YSnSbO6 (P312) was studied in a learned potential, quasi-harmonic to first order, on a structure that the potential relaxed and DFT didn't, where its mean linear thermal expansion at 300 K by a learned potential equals 4.0 10⁻⁶/K, its mean linear thermal expansion from 300 to 1000 K by a learned potential equals 5.1 10⁻⁶/K, its mean Grüneisen parameter at 300 K by a learned potential equals 0.76, its thermal pressure coefficient at 300 K by a learned potential equals 1.80 MPa/K, its thermal expansion along a at 300 K by a learned potential equals 3.0 10⁻⁶/K and its thermal expansion along b at 300 K by a learned potential equals 3.0 10⁻⁶/K.